Simulation summary

Within DFT (r2SCAN), Cu2HgSiSe2S2 in C2 is found to have a ΔEf of -0.42 eV/atom.
CB electrons in CaP2 in P2_1/c was studied in r2SCAN with spin–orbit coupling (remark: The undoped crystal's own electrons and holes change the coefficient by 10 μV/K or more up to 10¹⁸ per cm³ at 900 K, and the second set's often at heavier doping and lower temperature too. Those values hang on the gap, and on giving electrons and holes the same relaxation time. r2SCAN usually makes a gap too narrow. HSE06 gives these bands a gap of 1.52 eV), where its 900 K Seebeck coefficient when doped to 1e+18 carriers per cubic centimeter equals -641 μV K⁻¹, its 900 K Seebeck coefficient when doped to 1e+19 carriers per cubic centimeter equals -524 μV K⁻¹, its 900 K Seebeck coefficient when doped to 1e+20 carriers per cubic centimeter equals -330 μV K⁻¹ and its 900 K Seebeck coefficient when doped to 1e+21 carriers per cubic centimeter equals -151 μV K⁻¹.
Within DFT (r2SCAN), the (11-23) surface of Sc3CrO6 in R-3 is found to have a surface IP of 4.74 eV.
Within DFT (r2SCAN), SrCaMgAg in F-43m is found to have a real dielectric function ε1(633 nm) of -3.3 and an ε″(633 nm) of 7.5.
BaCuFSe in P4/nmm was studied in B3LYP, where its ΔEf equals -2.29 eV/atom.
Ge2IrNi in P2_1/m was studied in DFT (r2SCAN), where its absorptive part of the interband relative permittivity at 3 eV equals 15 and its absorptive part of the interband relative permittivity at 5 eV equals 13.
Al3As2In2Sb3 in R3m was studied in r2SCAN+D4 (remark: doubtful: it includes the strain energy of another functional's geometry), where its ΔEf equals -0.30 eV/atom.
AsHgNa in Fddd was studied in hybrid DFT (HSE06), where its calculated band gap equals 1.39 eV.
Within DFT (r2SCAN), Pd3AgAu4 in I4/mmm is found to have a real dielectric function ε1(633 nm) of -8.2 and an ε″(633 nm) of 15.
AlGaHgSe2Te2 in C2 was studied in r2SCAN+D3(BJ), where its low-frequency dielectric constant equals 12.5.
Within DFT (r2SCAN), LaAl3AmO7 in P21 is found to have a hull distance of 7 meV atom⁻¹, an E_coh per atom of 6.43 eV/atom, a mass per unit volume of 5.85 g/cm^3 and a ΔEf with SOC of -3.344 eV/atom.
Within DFT (r2SCAN), AgPdSn in R-3m is found to have a mass per unit volume of 9.054 g/cm^3, a mean nearest-neighbour (NN) spacing of 2.714 Å, a lattice parameter a of 4.402 Å, a unit-cell edge length c of 21.84 Å and an average nearest-neighbor distance at the 11-coordinate Pd site of 2.845 Å.